With r²SCAN, we obtain for Mo12Ge3Si (Pmmm) an ω_p of 5.51 eV, an RMS Fermi velocity of 6.09 ×10⁵ m/s, a λ × ρ_0 of 10.1 ×10⁻¹⁶ Ω m², a minimum unscreened plasma frequency of 5.30 eV, a max. plasma freq. of 5.62 eV and a product of bulk resistivity and mean free path (ρ_0λ) along the optimal axis of 9.62 ×10⁻¹⁶ Ω m².

With r²SCAN, we obtain for Y2PtAu (Fm-3m) an ω_p of 5.96 eV, an RMS Fermi velocity of 6.90 ×10⁵ m/s and a λ × ρ_0 of 9.85 ×10⁻¹⁶ Ω m².

Calculations on ZrTiN (#59) with r²SCAN yield an ω_p of 3.81 eV, an RMS Fermi velocity of 3.70 ×10⁵ m/s, a λ × ρ_0 of 13.0 ×10⁻¹⁶ Ω m², a minimum unscreened plasma frequency of 3.08 eV, a max. plasma freq. of 4.57 eV and a product of bulk resistivity and mean free path (ρ_0λ) along the optimal axis of 9.23 ×10⁻¹⁶ Ω m².

With r²SCAN, we obtain for HfMn₂Pt₉ (#123) an ω_p of 4.26 eV, an RMS Fermi velocity of 3.84 ×10⁵ m/s, a λ × ρ_0 of 11.8 ×10⁻¹⁶ Ω m², a minimum unscreened plasma frequency of 3.83 eV, a max. plasma freq. of 4.46 eV and a product of bulk resistivity and mean free path (ρ_0λ) along the optimal axis of 10.8 ×10⁻¹⁶ Ω m².

Calculations on YFe₂B₂C (#139) with r²SCAN yield an ω_p of 2.83 eV, an RMS Fermi velocity of 3.12 ×10⁵ m/s, a λ × ρ_0 of 20.6 ×10⁻¹⁶ Ω m², a minimum unscreened plasma frequency of 1.55 eV, a max. plasma freq. of 3.28 eV and a product of bulk resistivity and mean free path (ρ_0λ) along the optimal axis of 15.3 ×10⁻¹⁶ Ω m².

Calculations on Pt₆Ga₈Ge (#148) with r²SCAN yield an ω_p of 4.57 eV, an RMS Fermi velocity of 8.74 ×10⁵ m/s, a λ × ρ_0 of 21.9 ×10⁻¹⁶ Ω m², a minimum unscreened plasma frequency of 3.15 eV, a max. plasma freq. of 5.13 eV and a product of bulk resistivity and mean free path (ρ_0λ) along the optimal axis of 17.6 ×10⁻¹⁶ Ω m².

Calculations on Pd6GeBi2 (Immm) with r²SCAN yield an ω_p of 4.87 eV, an RMS Fermi velocity of 7.12 ×10⁵ m/s, a λ × ρ_0 of 15.8 ×10⁻¹⁶ Ω m², a minimum unscreened plasma frequency of 3.73 eV, a max. plasma freq. of 6.33 eV and a product of bulk resistivity and mean free path (ρ_0λ) along the optimal axis of 10.0 ×10⁻¹⁶ Ω m².

With r²SCAN, we obtain for Nb₂RuSi₂ (#127) an ω_p of 1.20 eV, an RMS Fermi velocity of 2.35 ×10⁵ m/s, a λ × ρ_0 of 86.6 ×10⁻¹⁶ Ω m², a minimum unscreened plasma frequency of 1.15 eV, a max. plasma freq. of 1.22 eV and a product of bulk resistivity and mean free path (ρ_0λ) along the optimal axis of 86.4 ×10⁻¹⁶ Ω m².

Calculations on Pd₄AlSi (#62) with r²SCAN yield an ω_p of 4.16 eV, an RMS Fermi velocity of 5.80 ×10⁵ m/s, a λ × ρ_0 of 17.1 ×10⁻¹⁶ Ω m², a minimum unscreened plasma frequency of 3.52 eV, a max. plasma freq. of 4.68 eV and a product of bulk resistivity and mean free path (ρ_0λ) along the optimal axis of 14.1 ×10⁻¹⁶ Ω m².

With r²SCAN, we obtain for Ti₆RuSn₂ (#189) an ω_p of 2.27 eV, an RMS Fermi velocity of 1.89 ×10⁵ m/s, a λ × ρ_0 of 19.9 ×10⁻¹⁶ Ω m², a minimum unscreened plasma frequency of 1.44 eV, a max. plasma freq. of 3.36 eV and a product of bulk resistivity and mean free path (ρ_0λ) along the optimal axis of 10.1 ×10⁻¹⁶ Ω m².

Calculations on WAl6Ge (Pm-3) with r²SCAN yield an ω_p of 3.44 eV, an RMS Fermi velocity of 4.58 ×10⁵ m/s and a λ × ρ_0 of 22.9 ×10⁻¹⁶ Ω m².

With r²SCAN, we obtain for CuZn₂Ga₈ (#123) an ω_p of 9.14 eV, an RMS Fermi velocity of 12.7 ×10⁵ m/s, a λ × ρ_0 of 7.81 ×10⁻¹⁶ Ω m², a minimum unscreened plasma frequency of 8.32 eV, a max. plasma freq. of 9.53 eV and a product of bulk resistivity and mean free path (ρ_0λ) along the optimal axis of 7.26 ×10⁻¹⁶ Ω m².

With r²SCAN, we obtain for Ti₄CAs₂P (#164) an ω_p of 3.16 eV, an RMS Fermi velocity of 3.39 ×10⁵ m/s, a λ × ρ_0 of 17.4 ×10⁻¹⁶ Ω m², a minimum unscreened plasma frequency of 2.51 eV, a max. plasma freq. of 3.45 eV and a product of bulk resistivity and mean free path (ρ_0λ) along the optimal axis of 14.9 ×10⁻¹⁶ Ω m².

Calculations on Zr₂AuAl (#123) with r²SCAN yield an ω_p of 4.65 eV, an RMS Fermi velocity of 4.36 ×10⁵ m/s, a λ × ρ_0 of 10.9 ×10⁻¹⁶ Ω m², a minimum unscreened plasma frequency of 3.57 eV, a max. plasma freq. of 5.11 eV and a product of bulk resistivity and mean free path (ρ_0λ) along the optimal axis of 8.64 ×10⁻¹⁶ Ω m².

With r²SCAN, we obtain for ordered Ba₀.₅Ca₀.₅AuSn (#164) an ω_p of 3.54 eV, an RMS Fermi velocity of 6.32 ×10⁵ m/s, a λ × ρ_0 of 26.3 ×10⁻¹⁶ Ω m², a minimum unscreened plasma frequency of 2.91 eV, a max. plasma freq. of 3.82 eV and a product of bulk resistivity and mean free path (ρ_0λ) along the optimal axis of 23.8 ×10⁻¹⁶ Ω m².

Calculations on CaIrSb₂ (#129) with r²SCAN yield an ω_p of 4.84 eV, an RMS Fermi velocity of 7.73 ×10⁵ m/s, a λ × ρ_0 of 18.4 ×10⁻¹⁶ Ω m², a minimum unscreened plasma frequency of 2.22 eV, a max. plasma freq. of 5.71 eV and a product of bulk resistivity and mean free path (ρ_0λ) along the optimal axis of 13.9 ×10⁻¹⁶ Ω m².